According to r2SCAN, cubic intermetallic TaMoNiAl (F-43m) (ε_[001] = +1.5%, uniaxial) has a crystallographic density Dx of 10.20 g/cm3, an average nearest-neighbor distance of 2.677 Å, a smallest first-neighbour distance of molybdenum of 2.677 Å, a maximum distance from Mo to its first-shell neighbors of 2.677 Å and an average lateral strain of -0.475 %.
At the r2SCAN level, hexagonal intermetallic TbAuCd (P-62m) shows a crystallographic density Dx of 11.47 g/cm3, an energy above the convex hull of competing phases of -41 meV per atom and an electronic DOS g(EF) of 0.65 per eV per atom.
At the r²SCAN+rVV10 level, monoclinic TaTe2 (C2/m) shows a crystallographic density Dx of 9.04 g/cm3, an energy above the convex hull of competing phases of -41 meV per atom, a cohesive energy (E_coh) of 4.88 eV per atom and an electronic DOS g(EF) of 0.34 per eV per atom. Experimentally, it has a density of 9.4 g/cm³ (monoclinic, 298 K).
At the r2SCAN level, orthorhombic Cd2NbSbO7 (Imma) shows a crystallographic density Dx of 6.58 g/cm3, an energy above the convex hull of competing phases of 20 meV per atom and a cohesive energy (E_coh) of 4.73 eV per atom.
At the r²SCAN+rVV10 level, monoclinic Bi7MoO8(NO3)8 (Cm) shows a crystallographic density Dx of 5.98 g/cm3, an energy above the convex hull of competing phases of 145 meV per atom and a cohesive energy (E_coh) of 3.95 eV per atom.
According to r2SCAN, tetragonal PbGe2O6 (P42/mnm) has a crystallographic density Dx of 7.69 g/cm3, an energy above the convex hull of competing phases of 89 meV per atom and a cohesive energy (E_coh) of 4.52 eV per atom.
According to r2SCAN, cubic barium palladium silicide BaPdSi (P213) has a crystallographic density Dx of 6.00 g/cm3, an energy above the convex hull of competing phases of -111 meV per atom, a cohesive energy (E_coh) of 4.41 eV per atom and an electronic DOS g(EF) of 0.22 per eV per atom.
According to r2SCAN, tetragonal potassium niobium oxide K4NbO4 (P-421c) has a crystallographic density Dx of 2.33 g/cm3, an energy above the convex hull of competing phases of 140 meV per atom, a cohesive energy (E_coh) of 4.34 eV per atom and an electronic DOS g(EF) of 0.17 per eV per atom.